DFT results

- Ba3Cr2S6 [R-3c]: DFT (r2SCAN) pressure shift rate of the highest-frequency vibrational mode 5.1 cm-1/GPa, −∂ln ν/∂ln V for the topmost phonon mode 0.91, smallest Gruneisen parameter of phonon modes at 50 cm-1 and above 0.64, bulk modulus B 58 GPa
- Ti8Tl3N4 [P-3]: a learned potential, on a structure that the potential relaxed and DFT didn't V_MLIP (MLIP-relaxed geometry, not DFT-relaxed) 14.96 Å³/atom, MLFF formation energy E_form of the MLFF-optimised structure without DFT re-optimisation -0.978 eV per atom, MLIP energy above competing phases (MLIP-relaxed structure, no DFT relaxation) 124 meV per atom
- Mg5NiY [Cmcm]: DFT (r2SCAN) width of the photon-energy range with hyperbolic dispersion 0.00 eV, average imaginary part of the interband relative permittivity (800–2500 nm) 58
- Cu2Si2Zr [I4/mmm]: DFT (r2SCAN) ΔHf -0.50 eV per atom
- DyRb3Se6Y2 [C2/m]: r2SCAN+rVV10 shifted to the HSE06 gap index of refraction at 589 nm for light polarized perpendicular to the ab-plane 2.30, refractive index nb at 589 nm 2.43, real part of the refractive index for E ∥ a at 589 nm 2.43
- CuI2O6 [P21/m]: r2SCAN+rVV10 and HSE06 frequency of the strongest IR mode 658 cm^-1, intensity of the strongest IR band 1992 km/mol, ΣI_IR 6352 km/mol, frequency of the highest polar LO mode 847 cm^-1
- MgO4V2 [I41/a]: r2SCAN+U mean Mg Bader volume 5.2 Å^3, mean V Bader volume 7.8 Å^3, mean O Bader volume 13.5 Å^3
- Ge3STe4Y8 [R-3m]: r2SCAN+rVV10 CIELAB lightness L* 65, CIELAB a* 2, CIE b* 2, CIELAB chroma C* 3
- a-Ga0.13Ge0.36Te0.408Se0.102: a learned potential density (d) 5.177 g/cm^3, number density (ρN) 32.703 atoms/nm³, ⟨CN⟩ 3.186
- CaSi3Zn [I4mm]: hybrid DFT (HSE06) frequency of the lowest Γ-point optical mode (negative values denote imaginary frequencies) 92.35 cm^-1
- Cs3VF6 [P21/c]: r2SCAN+U magnetization M 0.20 μ_B/atom
- O2RbTm [R-3m], O self-interstitial: r2SCAN with HSE06 band edges number of unpaired electrons (q = +1) 1, number of unpaired electrons (q = 0) 0.00, number of unpaired electrons (q = -1) 1, number of unpaired electrons (q = -2) 0.00
- KV2Br6 [P-31m]: hybrid DFT (HSE06) maximum local spin moment 2.379 μB
- C2InSbTi4 [P-6m2]: DFT (r2SCAN) σ_abs/V for a small spherical nanoparticle in water at λ = 400–700 nm 16 μm²/μm³, σ_abs/V for a small spherical nanoparticle in water at λ = 700–1350 nm 5.1 μm²/μm³
- rock salt PY [Fm-3m]: DFT (r2SCAN) (remark: without LO-TO splitting) ω_max(Γ) 237 cm^-1
- BKMgO3 [P213]: DFT (r2SCAN) frequency of the highest polar LO mode 1392 cm^-1
- quartz (O2Si) [P3221], Ga-Na pair (Ga_Si–Na_i): hybrid DFT (HSE06) M_tot (q = +1) 1 μB, M_tot (q = 0) 0 μB
- Ba3CoO9Ru2 [Cmcm]: r2SCAN+U mean vibrational wavenumber of the Ba sublattice 99 cm^-1, mean vibrational wavenumber of the Co sublattice 198 cm^-1, mean vibrational wavenumber of the Ru sublattice 259 cm^-1, mean vibrational wavenumber of the O sublattice 388 cm^-1
- CuKMgS2 [P2/c], at a pressure of 4.5 GPa: DFT-PBEsol frequency of the lowest Γ-point optical mode (negative values denote imaginary frequencies) 24.13 cm^-1
- Bi2O9Si3 [P63/m], Si-site As: r2SCAN with HSE06 band edges spectral width of the emission at room temperature (h⁺ capture, initial q = -1) 0.76 eV
- Ag4CdGe2S7 [Cc], mobile electrons: HSE06 + SOC thermopower at 600 K for a doping level of 1e+18 cm⁻³ -378 μV/K, thermopower at 600 K for a doping level of 1e+19 cm⁻³ -192 μV/K, thermopower at 600 K for a doping level of 1e+20 cm⁻³ -62 μV/K
- Ag2MgSr8 [C2/m]: DFT (r2SCAN) mean Bader effective charge QB of Sr 0.91 e, mean Bader effective charge QB of Mg -2.39 e, mean Bader effective charge QB of Ag -2.44 e
- CaGaIrTi [F-43m]: PBEsol+DMFT maximum dynamically screened moment of a d shell in the paramagnetic state 0.040 μB, largest unscreened (instantaneous) d-shell local moment 1.651 μB
- C6FeKLaN6 [P-31c]: hybrid DFT (HSE06) computed direct band gap 5.20 eV, computed fundamental gap including spin–orbit effects 5.10 eV